Simulation summary

Calculations on Ac2SeSF2 (No. 164) with r²SCAN yield an absolute value of eQV_zz/h at the sulfur nucleus of 0.964 MHz, a highest pure quadrupole resonance frequency of sulfur of 0.482 MHz, a fluorine electric field gradient (Vzz) of -3.70 ×10²¹ V/m² and a F quadrupolar asymmetry parameter ηQ of 0.00.